compound  symmetry  functional  result
Mn2TiP12  C2/c  r2SCAN  μ_0M_s 0.025 T; degree of spin polarisation at the Fermi energy 0.0 %
Al2CaSe4  Cccm  r2SCAN+rVV10  second-order elastic constant C44 10.3 GPa; second-order elastic constant C55 25.2 GPa; second-order elastic constant C66 27.8 GPa
NiSrF6  R-3m  HSE06  theoretical bandgap 3.93 eV
Ag6OsF12  R-3  r2SCAN  energy above the convex hull 28 meV atom⁻¹; cohesive energy 3.34 eV atom⁻¹; mass per unit volume 5.98 g/cm^3; energy of formation including the spin-orbit interaction -1.456 eV atom⁻¹